Calculated properties

Formula, Space group, Method, Result
HfNiPdIn, F-43m, DFT-r2SCAN, unscreened plasma energy of free electrons 4.45 eV; lowest plasmon 13.60 eV; sunlight absorbed by an opaque piece 45 %; daylight through a 10 nm film 38 %; mean interband ε2 from 800 to 2500 nm 31
ScMg5In2, Amm2, DFT-r2SCAN, unscreened plasma energy of free electrons 4.45 eV; least unscreened plasma energy over polarisations 4.21 eV; lowest plasmon 11.76 eV; plasmonic quality −ε1/ε2 at 633 nm 0.61; sunlight absorbed by an opaque piece 30 %; daylight through a 10 nm film 21 %